First-principles data

According to PET-OMAD-S (machine-learned potential), monoclinic YScAl2N4 (space group C2/m) has a cell volume V of 168.7 Å³, a number of atoms in the cell of 16 and a volume per atom of 10.54 Å³.